DFT (r2SCAN) gives TaNbB2 [Amm2] an elastic constant (C44) of 235 GPa, an elastic constant (C55) of 208 GPa and an elastic constant (C66) of 267 GPa.
DFT (r2SCAN) gives Ca2Ni3Ga9 [C2/c] a volume of 15.8 Å³ per atom.
DFT (r2SCAN) predicts that Sc₃Ru₃GeAs₂ [P6̄2m] has an elastic constant (C11) of 295 GPa, an elastic constant (C12) of 111 GPa, an elastic constant (C13) of 105 GPa, an elastic constant (C33) of 269 GPa and an elastic constant (C44) of 86.9 GPa.
r2SCAN+rVV10 gives CsAgIn₂Cl₈ [R3̄] an energy above hull of 54 meV/atom, a cohesive energy of 3.11 eV/atom and a density of 3.65 g/cm³.
DFT (r2SCAN) predicts that MgIr₃Si₇ [R3̄c] has a field gradient Vzz (Mg) of 0.54 ×10²¹ V/m², a field gradient's asymmetry (Mg) of 0.00, a quadrupole coupling size (Mg) of 2.59 MHz and a highest NQR line (Mg) of 0.778 MHz.
DFT (r2SCAN) predicts that MgHfNi₂Bi₂ [I4̄2d] has a hydrostatic bulk modulus of 99.0 GPa.
MACE-MPA-0 (machine-learned potential) predicts that CoGaO₃ [P6₃/mmc] has a lowest optical phonon at the zone centre (negative if imaginary) of 77.65 cm⁻¹.
DFT (r2SCAN) predicts that CdY2Ag [P4/mmm] has a lowest optical phonon at the zone centre (negative if imaginary) of 77.82 cm⁻¹.